RuSiO$_{6}$ (P$\bar{3}$) by r2SCAN+U+rVV10 → density 3.08 g/cm^3, energy relative to the most stable decomposition products 190 meV atom⁻¹
caesium perchlorate (CsClO$_{4}$) (Pnma) by r2SCAN → energy spacing of the two uppermost valence bands 0.00 eV
Pt5Al (Cmmm) by r2SCAN → C$_{44}$ 96.6 GPa, C$_{55}$ 103 GPa, C$_{66}$ 98.7 GPa
Ti$_{4}$BN$_{3}$ (Pm$\bar{3}$m) by HSE06 → lowest optical phonon frequency at Γ (imaginary shown as negative) 284.2 cm^-1
alpha-mercury diiodide by r2SCAN+rVV10 (remark: without LO-TO splitting) → top zone-centre optical mode 136 cm^-1 [observed: highest zone-centre phonon 144 cm⁻¹ (red, single crystal, B1g mode; some weaker modes not observed, Raman)]
BaSrPd (Imma) by r2SCAN → plasma frequency ω$_{p}$ 2.22 eV, root-mean-square Fermi velocity 3.77 ×10⁵ m/s, product of electrical resistivity ρ and carrier mean free path λ 40.4 ×10⁻¹⁶ Ω m², lowest plasma frequency ω$_{p}$ 2.07 eV, largest principal plasma frequency 2.43 eV, ρ$_{0λ}$ along the best axis 33.8 ×10⁻¹⁶ Ω m²
Ca3AsCl3 (Pm-3m), interstitial As, in the growth that favours it most by r2SCAN+rVV10 with HSE06 band edges → formation energy at the VBM for charge state +1 2.56 eV, formation energy at the VBM for charge state 0 3.08 eV, formation energy at the VBM for charge state -1 3.57 eV, formation energy at the VBM for charge state -2 5.45 eV, formation energy at the VBM for charge state -3 7.60 eV
antifluorite dipotassium polonide by r2SCAN+rVV10 → electron effective mass for density of states calculations 0.26 m0, CB effective density of states at room temperature 3.4e+18 cm^-3, gap to the next-higher conduction band 3.13 eV, effective mass of holes 11 m0, hole density-of-states effective mass 40 m0, effective density of states for holes at room temperature 6.4e+21 cm^-3
YPtB4 (I4/mmm) by r2SCAN → absorption cross section per unit volume of a small sphere in water from 400 to 700 nm 16 μm²/μm³, absorption cross section per unit volume of a small sphere in water from 700 to 1350 nm 6.2 μm²/μm³
Mn$_{2}$VSe$_{4}$ (C2/m) by r2SCAN → formation energy -0.9 eV/atom
Ta$_{2}$MoN$_{5}$ (P2$_{1}$/c) by r2SCAN → density 8.68 g/cm^3, energy relative to the most stable decomposition products 89 meV atom⁻¹, atomization energy per atom 6.61 eV/atom, electronic DOS g(E$_{F}$) 0.04 per eV per atom
PrNi$_{2}$Ge$_{2}$ (I4/mmm) by r2SCAN → number of 5d electrons per praseodymium atom in filled states 2.3, barycentre of the filled part of the Pr 5d band referenced to the Fermi energy -2.59 eV, number of 3d electrons per nickel atom in filled states 8.9, barycentre of the filled part of the Ni 3d band referenced to the Fermi energy -1.94 eV, number of 4s electrons per germanium atom in filled states 1.4, barycentre of the filled part of the Ge 4s band referenced to the Fermi energy -9.10 eV
Sr2ScAu4Ga3 (P-4m2) by r2SCAN → absorption cross section per unit volume of a small sphere in water from 400 to 700 nm 22 μm²/μm³, absorption cross section per unit volume of a small sphere in water from 700 to 1350 nm 5.5 μm²/μm³
half-Heusler HoPtBi, hole-type charge carriers by HSE06 → thermopower S with 1e+18 carriers/cm³ at 900 K 47 uV/K, thermopower S with 1e+19 carriers/cm³ at 900 K 75 uV/K, thermopower S with 1e+20 carriers/cm³ at 900 K 156 uV/K, thermopower S with 1e+21 carriers/cm³ at 900 K 62 uV/K
RbKCuBr4 (rubidium potassium copper bromide) (P21/m) by r2SCAN+U+rVV10 → minimum Cu–Br interatomic distance 2.35 Å, minimum K–Br interatomic distance 3.23 Å, minimum Rb–Br interatomic distance 3.42 Å
fergusonite lutetium orthoniobate, -2% uniaxial strain along [010] by r2SCAN (remark: doubtful) → hole eff. mass (directional harmonic avg.) 1.874 m0
B3 beryllium monosulfide, +2% biaxial strain in the (110) plane, other dimensions held by QSGW → theoretical band-gap energy 5.0 eV [observed: unstrained BeS (F-43m): band gap 5.5 eV]
TaPt$_{2}$ (I4/mmm) by PET-OMat-S (machine-learned potential) → lowest optical phonon frequency at Γ (imaginary shown as negative) 105.0 cm^-1
La$_{6}$Pt$_{13}$Ga$_{4}$ (Im$\bar{3}$m) by r2SCAN → modulus of rigidity 41.0 GPa, Young's modulus of elasticity 112 GPa, ν 0.37, density 13.1 g/cm^3, bulk modulus B 139 GPa, universal anisotropic index 0.91
La2MgZn3In4 (P-4m2) by r2SCAN → resistivity–mean free path product along the worst axis 32.7 ×10⁻¹⁶ Ω m²
YAl2GaN4 (Pmm2) by PBEsol → B$_{0}$ 164 GPa
F$\bar{4}$3m boron nitride (110)/1L-HfS$_{2}$ by r2SCAN+rVV10 (remark: this method missed its lab check) → film electronic permittivity (out-of-plane) 4.47
K$_{3}$Mg$_{2}$F$_{7}$ (I4/mmm) by r2SCAN → density 3.010 g/cm^3, mean distance to the closest neighbouring atom 2.158 Å, a-axis length 3.960 Å, mean Mg-site bond distance (CN = 6) 1.984 Å
Nb$_{5}$MoB$_{12}$ (P6/mmm) by r2SCAN → V/N 9 Å³/atom
defect chalcopyrite magnesium gallium selenide, at 300 K by r2SCAN+rVV10 → 50% thermal conductivity accumulation frequency at 100 nm grain size 49 cm^-1, 90% thermal conductivity accumulation frequency at 100 nm grain size 100 cm^-1
I$\bar{4}$2d copper aluminum ditelluride (110)/Fddd SrN$_{6}$(011) by r2SCAN+rVV10 → work of separation W$_{sep}$ 0.595 J m-2, minimum interfacial distance 1.93 Å, interface dipole barrier 0.934 eV
ScHf$_{3}$C$_{2}$Se$_{2}$ (P3m1) by r2SCAN → average net Bader charge per Sc atom 1.65 e, average net Bader charge per Hf atom 1.85 e, average net Bader charge per C atom -2.28 e, average net Bader charge per Se atom -1.32 e
Ir$_{5}$Be$_{6}$Ga (Immm) by r2SCAN → B$_{0}$ 235 GPa
Sc$_{2}$Ti$_{2}$O$_{7}$ (C2/m) by the RPA on formation and cohesion (on r2SCAN's orbitals) → RPA cohesive energy 6.59 eV/atom
BiCrF5 (C2/c) by r2SCAN+U → number of 2p electrons per fluorine atom in filled states 5.6, F 2p-band center vs. VBM (occupied states) -5.84 eV
stannous sulfide (SnS) (Cmc2$_{1}$), electron transport by r2SCAN + SOC → maximum power factor divided by relaxation time at room temperature 15 ×10¹⁰ W/(m K² s), maximum power factor divided by relaxation time at 600 K 53 ×10¹⁰ W/(m K² s), maximum power factor divided by relaxation time at 900 K 98 ×10¹⁰ W/(m K² s)
Nb$_{2}$PdIn (Pmma) by r2SCAN → ħω_p (intraband, unscreened) 4.80 eV, minimum principal-axis bare plasma energy ħω_p,min 3.43 eV, lowest plasmon excitation energy 13.34 eV, plasmonic quality factor −ε$_{1}$/ε$_{2}$ at 633 nm 0.06, solar-weighted absorptance of an optically thick sample 37 %, T$_{lum}$ (film thickness 10 nm) 21 %